First-principles data

Within r²SCAN, TiCrAg intermetallic (P4/nmm) is found to have a 450 nm reflectance of 54 %, a 550 nm reflectance of 58 %, a 633 nm reflectance of 60 % and a 650 nm reflectance of 61 %.
Within r²SCAN + SOC, p-type transport in Ag₃TaSe₂S₂ (Cmm2) is found to have a maximum power factor divided by relaxation time at room temperature with a Seebeck coefficient magnitude of at least 100 μV/K of 15 ×10¹⁰ W/(m K² s).
Cu3SnSeS3 (Cm) was studied in r²SCAN, where its K0 equals 77 GPa.
Within HSE06+D3, C₂HgN₂ (I4̄2d) is found to have an electron band mass of 1.34 m₀.